DFT results

- Cd2SnO4 (Pbam), +1.2% biaxial strain in the (100) plane: DFT-PBEsol lowest zone-centre optic mode frequency (negative when imaginary) 73.41 cm^-1
- HgZnS2 (P-4m2), at 300 K: DFT (r2SCAN) 50% quantile of the κ_L-weighted phonon frequency distribution for a 100 nm grain size 69 cm^-1, 90% quantile of the κ_L-weighted phonon frequency distribution for a 100 nm grain size 140 cm^-1
- Pd5In2Sn (I4/mmm): DFT (r2SCAN) unscreened Drude plasma energy 6.32 eV, lowest bare plasma energy over all polarisations 5.86 eV, position of the lowest plasmon resonance 11.70 eV, plasmonic figure of merit −ε′/ε″ at 633 nm 0.70, percentage of solar radiation absorbed by an opaque slab 33 %, T_lum (film thickness 10 nm) 44 %
- RbAgF3 (I4/mcm): r2SCAN + spin-orbit coupling (remark: The undoped crystal's own electrons and holes change the coefficient by 10 μV/K or more up to 10²¹ per cm³ at 300 K, up to 10²¹ at 600 K and up to 10²¹ at 900 K, and the second set's often at heavier doping and lower temperature too. Those values, of which some even have their sign reversed, hang on the overlap, and on giving electrons and holes the same relaxation time. r2SCAN can close a real gap. HSE06 gives these bands no gap) intrinsic a-axis conductivity normalised by the relaxation time τ at room temperature 100 ×10¹⁸ per Ω m s, intrinsic a-axis conductivity normalised by the relaxation time τ at 600 K 110 ×10¹⁸ per Ω m s, intrinsic a-axis conductivity normalised by the relaxation time τ at 900 K 110 ×10¹⁸ per Ω m s, σ_cc/τ at zero doping and T = 300 K 190 ×10¹⁸ per Ω m s, σ_cc/τ at zero doping and T = 600 K 190 ×10¹⁸ per Ω m s, σ_cc/τ at zero doping and T = 900 K 180 ×10¹⁸ per Ω m s
- W4Cr5 (I4/mmm): DFT (r2SCAN) D(E_F) with spin-orbit interaction 0.25 per eV per atom, cohesive energy with SOC 5.15 eV per atom
- scandium orthoniobate (Pnc2), negative charge carriers (e⁻): r2SCAN + spin-orbit coupling Seebeck coefficient (1e+18 cm⁻³ doping, 600 K) -789 μV/K, Seebeck coefficient (1e+19 cm⁻³ doping, 600 K) -591 μV/K, Seebeck coefficient (1e+20 cm⁻³ doping, 600 K) -394 μV/K, Seebeck coefficient (1e+21 cm⁻³ doping, 600 K) -204 μV/K
- hafnon (hafnium(IV) silicate), under uniaxial strain of -0.5% in the [001] direction: MACE-MPA-0 (machine-learned potential) energy difference ΔE with respect to the unstrained lattice 0.354 meV per atom, uniaxial normal stress (compression negative) -2.063 GPa
- tribarium tungstate (P2_1/c): DFT (r2SCAN) total (electronic + ionic) dielectric constant 27.3
- BaCaZnP2 (Cmc2_1): r2SCAN+rVV10 shifted to the HSE06 gap computed onset energy in excess of the band gap E_g 0.50 eV, direct optical absorption onset E_onset at 10 μm⁻¹ 2.44 eV, α at 589 nm (direct transitions only) 3.6 per μm, ideal solar conversion efficiency of a 0.5 micron thick PV cell without phonon-assisted absorption 21.7 %
- UAsSe (I4/mmm): DFT-PBEsol lowest zone-centre optic mode frequency (negative when imaginary) 63.72 cm^-1
- Ti5SnSb2 (I4/mcm), u: 4.6, double counting: fixed, bands: r2scan, kelvin: 600: r2SCAN+DMFT at 600 K with U = 4.6 eV and a fixed double counting, paramagnetic computed paramagnetic-phase band gap from dynamical mean-field theory 0.0 eV, effective mass enhancement from dynamical mean-field theory 1.30, Sommerfeld coefficient γ per formula unit from DMFT 24.7 mJ/(mol K²), largest screened local moment along one axis from paramagnetic DMFT 0.25 μB, largest instantaneous local magnetic moment along one axis from DMFT 1.66 μB
- InGaAsSb (Pmm2): CHGNet 0.3.0 (machine-learned potential) (remark: without LO-TO splitting) highest-frequency Γ mode without LO–TO splitting 165 cm^-1